Calculated properties

r2SCAN+rVV10 gives PbTlOF [P4/nmm] a net magnetic moment of 0.00 μB/atom.
GGA-PBE gives magnesium zinc sulfide (Mg3ZnS4) [Cmmm] (at 6 GPa) a calculated smallest direct gap of 1.573 eV.